Simulation summary

When Cu2VTeS3 (Cm, no. 8) (+1.5% biaxial strain in (001), no Poisson relaxation) is calculated with PBEsol+DMFT, the Sommerfeld coefficient is 11.921 mJ/(mol K²). When Ba5InI4 (I4/m) is calculated with r2SCAN+rVV10, the energy above hull (E_hull) is 0.0 meV atom⁻¹, the cohesive energy is 3.39 eV per atom, the DOS at E_F is 0.33 per eV per atom, the unrenormalised electronic heat capacity coefficient is 7.7 mJ/(mol K²), the crystallographic density D_x is 4.96 g/cm³ and the SOC-corrected formation energy is -1.419 eV per atom. When the Ru-Ni-Sn compound Ru2NiSn3 (Cmmm, no. 65) is calculated with PBEsol+DMFT, the Sommerfeld coefficient is 7.830 mJ/(mol K²). We ran GGA-PBEsol on Sc2AlN3 (P2/m) and found that its min. optical phonon freq. at Γ (imag. as negative) is 138.6 1/cm, its average linear CTE at 300 K is 10.24 ×10⁻⁶ K⁻¹, its Gruneisen gamma at 300 K is 2.271, its C_p at 300 K is 113.88 J/(mol K) and its absolute entropy at 298.15 K is 92.58 J/(mol K). We ran r2SCAN+D4, harmonic on Bi2OSe2 (P4/nmm, no. 129) and found that its upper-to-lower edge frequency ratio of the lowest phonon band gap (r2SCAN, 1 if no gap) is 1.07, its vibrational zero-point energy at the r²SCAN level is 26.9 meV atom⁻¹ and its lattice vibrational entropy (r2SCAN, T = 298 K) is 205.0 J/(mol K). When the Sc-Al-Ir compound ScAlIr2 (P4/mmm, no. 123) is calculated with PET-OMAD-S (machine-learned potential), the average linear CTE at 300 K is 7.658 ×10⁻⁶ K⁻¹, the Gruneisen gamma at 300 K is 1.792, the C_p at 300 K is 91.96 J/(mol K) and the absolute entropy at 298.15 K is 114.80 J/(mol K). When SrScO(BO3) (Pnma, no. 62) is calculated with r2SCAN meta-GGA, the Cv (T = 50 K) is 16.1 J/(mol K), the Cv (T = 100 K) is 50.4 J/(mol K), the Cv (T = 200 K) is 96.6 J/(mol K), the Cv (T = 298 K) is 121.8 J/(mol K), the Cv (T = 600 K) is 154.0 J/(mol K) and the Cv (T = 1000 K) is 165.9 J/(mol K). We ran r2SCAN meta-GGA on Eu3NbN4 (europium niobium nitride) (Fmm2, no. 42) and found that its energy above hull (E_hull) is 0.0 meV atom⁻¹, its cohesive energy is 5.35 eV per atom, its DOS at E_F is 0.99 per eV per atom, its unrenormalised electronic heat capacity coefficient is 18.72 mJ/(mol K²) and its crystallographic density D_x is 8.01 g/cm³. We ran r2SCAN meta-GGA on Ca2Pt4AgSi3 (calcium platinum silver silicide) (P-4m2, no. 115) and found that its energy above hull (E_hull) is 82 meV atom⁻¹, its cohesive energy is 5.23 eV per atom, its DOS at E_F is 0.50 per eV per atom, its unrenormalised electronic heat capacity coefficient is 11.7 mJ/(mol K²), its crystallographic density D_x is 9.65 g/cm³ and its SOC-corrected formation energy is -0.834 eV per atom. When the Ti-Au-Ga compound Ti2AuGa (I4/mmm, no. 139) is calculated with PET-OMat, harmonic, at constant volume, on a structure that the potential relaxed and DFT didn't, the harmonic heat capacity at 298 K by a learned potential is 94.8 J/(mol K). We ran PBEsol+DMFT on the Y-Pd-Zn compound Y3PdZn2 (P4/mmm, no. 123) and found that its Sommerfeld coefficient is 9.420 mJ/(mol K²). We ran r2SCAN+rVV10, harmonic, at constant volume on Y2PtSe5 (yttrium platinum selenide) (Pbam, no. 55) and found that its r²SCAN-calculated harmonic lattice heat capacity C_v at 298 K is 190.4 J/(mol K).